First-principles data

Task: estimate the HSE12s result for Cd2Al2Se5 in P-3m1 (on the lattice of Mg2Al2Se5).
Answer: computed band gap 1.46 eV

Task: estimate the HSE06 result for C12H8Cl2N4Pd in P21/c.
Answer: computed band gap 2.89 eV

Task: estimate the HSEsol result for Ni2AgCuIn2 in P3m1 (-3% biaxial strain in the (11-20) plane, other dimensions held).
Answer: computed band gap 0.00 eV

Task: estimate the r2SCAN result for monoclinic La2Fe2AlSiC in Cm, no. 8.
Answer: computed band gap 0.00 eV

Task: estimate the HISS+SOC result for cubic MgHf3C in Pm-3m, no. 221.
Answer: computed band gap 0.00 eV

Q: What does HSE06 give for cubic NaBa4Sb3O12 in Im-3m, no. 229?
A: The computed band gap is 3.58 eV.

Q: What does HSE06 give for orthorhombic NbNi2 in Cmcm, no. 63 (biaxial ε∥ = +0.8%, (001) plane)?
A: The computed band gap is 0.00 eV.

Q: What does HSE06 give for CaFe2AsN in Cmcm?
A: The computed band gap is 0.00 eV.

Task: estimate the HSE06 result for orthorhombic Na2PuAgSb2 in Pmc21, no. 26.
Answer: computed band gap 0.00 eV

Task: estimate the N12 result for ScAl2BP4 in Imm2 (on the lattice of GaAl2BP4).
Answer: computed band gap 0.00 eV

Q: What does r2SCAN+SOC give for the (100) surface plane of monoclinic Ta2Mo in C2/m, no. 12 (12.0 Å thick film)?
A: The computed band gap is 0.00 eV.

Q: What does r2SCAN give for monoclinic Ti8CN2 in C2/m, no. 12?
A: The computed band gap is 0.00 eV.

Q: What does GW (G0W0@r2SCAN) give for hexagonal NaSrAs in P-62m, no. 189?
A: The computed band gap is 2.00 eV.

Q: What does HSE06 give for monoclinic RbBiCr4O14 in P21/c, no. 14?
A: The computed band gap is 3.42 eV.

Task: estimate the HSE06 result for orthorhombic RbAuNpSe3 in Cmcm, no. 63.
Answer: computed band gap 1.42 eV

Q: What does r2SCAN give for hexagonal MnB2 in P6/mmm, no. 191 (uniaxial strain ε = -1.2% along [0001])?
A: The computed band gap is 0.00 eV.
Experimentally, unstrained MnB2 (P6/mmm) has a band gap of 0 eV (a metal, no gap).

Task: estimate the HSE06 result for triclinic C14H15BrO4S in P-1, no. 2.
Answer: computed band gap 4.50 eV

Task: estimate the HISS result for cubic Mo3Pd in Pm-3n, no. 223.
Answer: computed band gap 0.00 eV

Task: estimate the HSE06 result for hexagonal BaSn3O4 in P-62c, no. 190.
Answer: computed band gap 2.56 eV

Task: estimate the HSE06 result for orthorhombic KLa2AgS4 in Cmcm, no. 63.
Answer: computed band gap 2.35 eV

Task: estimate the HSE06 result for tetragonal Fr5HCl4 in I4/m, no. 87.
Answer: computed band gap 3.72 eV

Q: What does sX-LDA give for Ca2NBr in R-3m?
A: The computed band gap is 3.17 eV.

Q: What does HSE06 give for orthorhombic TlBa2LaCu2O7 in Pmm2, no. 25?
A: The computed band gap is 2.55 eV.

Task: estimate the HSE06 result for trigonal Cs2KYNb2O8 in P3m1, no. 156.
Answer: computed band gap 5.96 eV